Simulation summary

Crystal & Symmetry & Functional & Nearest neighbours (Bi–O) [Å] & Nearest neighbours (Ca–O) [Å] \\
\hline
CaBi2O4 & Fdd2 & DFT-r2SCAN & 2.16 & 2.35 \\